Simulation summary

We ran r2SCAN meta-GGA on W2Mo3Si3 in Ibam, orthorhombic and found that its shear modulus is 135 GPa, its Young's modulus is 347 GPa, its Poisson ratio is 0.29, its density is 10.8 g/cm³, its hydrostatic bulk modulus is 269 GPa and its universal anisotropy index is 0.08.

When Au2B in Pnnm, orthorhombic is calculated with DFT (PBEsol), the density of states within about 0.4 eV of the Fermi level is 0.330 states/eV per atom and the highest zone-centre vibration of the computed cell is 539.9 cm⁻¹.

We ran r2SCAN meta-GGA on CaFeB4 in Pbam, orthorhombic and found that its elastic constant (C44) is 180 GPa, its elastic constant (C55) is 180 GPa and its elastic constant (C66) is 204 GPa.

We ran r²SCAN+rVV10 on TlPrP2S7 in P21/c and found that its energy of formation is -0.9 eV/atom.